r2SCAN predicts that intermetallic Cu2AuAl [I4/mmm, no. 139] has an elastic modulus c11 of 178 GPa, an elastic modulus c12 of 165 GPa, an elastic modulus c13 of 123 GPa, an elastic modulus c33 of 202 GPa, an elastic modulus c44 of 70.8 GPa and an elastic modulus c66 of 94.8 GPa. r2SCAN+rVV10 gives C5H6N6S4 [P-1, no. 2] an elastic modulus c44 of 5.1 GPa, an elastic modulus c55 of 13.1 GPa, an elastic modulus c66 of 9.4 GPa, an elastic modulus c14 of 0.6 GPa, an elastic modulus c15 of -1.0 GPa and an elastic modulus c16 of -7.1 GPa. r2SCAN gives Y4Si2C [C2/m, no. 12] an elastic modulus c44 of 75.0 GPa, an elastic modulus c55 of 74.4 GPa, an elastic modulus c66 of 69.3 GPa, an elastic modulus c15 of 0.2 GPa, an elastic modulus c25 of -3.7 GPa and an elastic modulus c35 of 8.5 GPa. r2SCAN gives VSb2 [C2/m] an elastic modulus c46 of 7.2 GPa.